Simulation summary

SrSe₂ (Pnma, #62) / r²SCAN+rVV10 / volume of the conventional unit cell (12 atoms): 311.9 Å³ / volume per atom: 25.99 Å³
VPt3SSe7 (P3m1) / PBE+D3(BJ) / volume of the conventional unit cell (12 atoms): 236.4 Å³